Simulation summary

Compound & Space group & Theory & Result \\
\hline
Hg$_2$BeSTe$_2$ & No. 44 & DFT-PBEsol & unit cell volume 321.9 Å³; number of formula units Z 2; volume per atom 26.83 Å³ \\
Hg$_2$STe & No. 123 & DFT-PBE & unit cell volume 102.5 Å³; number of formula units Z 1 \\
Hf6Mo2WPd3 & Cmmm & DFT-r2SCAN & unit cell volume (24 atoms) 434.3 Å³ \\
CsRbS & No. 216 & DFT-PBEsol & unit cell volume 487.0 Å³; number of formula units Z 4 \\
ZrTaSi & No. 129 & GAM & unit cell volume (Z = 2) 105.0 Å³ \\
disodium hexafluorotitanate & No. 162 & rMS-RPBEl & unit cell volume (9 atoms) 127.5 Å³; volume per atom 14.17 Å³ \\
KBa$_4$F$_{10}$ & No. 87 & DFT-r2SCAN & unit cell volume 594.6 Å³; number of atoms in the cell 30; volume per atom 19.82 Å³ \\
Sn$_4$S$_4$SeTe$_3$ & No. 160 & PET-MAD-S 1.6 (machine-learned potential) & unit cell volume (hexagonal axes) 1015 Å³; number of atoms in the cell 36 \\